CuNi3 [C2/m, No. 12] by r²SCAN → plasma frequency 6.38 eV, rms Fermi velocity 4.40 ×10⁵ m/s, resistivity times mean free path 6.88 ×10⁻¹⁶ Ω m², lowest plasma frequency 5.89 eV, highest plasma frequency 6.81 eV, resistivity times mean free path along best axis 5.63 ×10⁻¹⁶ Ω m²
Nb3W [Fm-3m, No. 225] by DFT-LDA → lowest optical phonon at the zone centre (negative if imaginary) 168.1 cm⁻¹
Ga3InO6 [Cm, No. 8] by r²SCAN → bulk modulus 100 GPa
C2CaFeRh [I-4m2, No. 119] by r²SCAN → electrons per atom (filled shells, Fe 3d) 6.7, band centre from the Fermi level (filled shells, Fe 3d) -2.44 eV, electrons per atom (filled shells, Rh 4d) 7.7, band centre from the Fermi level (filled shells, Rh 4d) -4.36 eV, electrons per atom (filled shells, C 2p) 3.4, band centre from the Fermi level (filled shells, C 2p) -4.57 eV
C2H3AgClN [P2_1/m, No. 11], under 3 GPa by GW (G0W0 from r²SCAN) → calculated smallest direct gap 5.235 eV
AlAs1−xPx (x = 0.9375)/InxGa1−xAs (x = 0.0625) interface on a (001) In0.1875Al0.8125P substrate by HSE06 with spin–orbit coupling → electron barrier from the first layer into the second 0.338 eV, hole barrier from the first layer into the second -1.142 eV, calculated first layer's gap 2.079 eV, calculated second layer's gap 1.274 eV
InSe3Si [C2/m, No. 12], F at the Se position, 4i site at (0.31, 0, 0.39), under the growth conditions most favorable for the defect by r²SCAN+rVV10 with HSE06 band edges → formation energy with Fermi level in mid gap 0.62 eV
As4CdMgSn2 [I-4, No. 82], Al at the Mg position, defect formation energy minimized over growth conditions by r²SCAN+rVV10 with HSE06 band edges (remark: further charges may be stable) → formation energy with Fermi level in mid gap 0.03 eV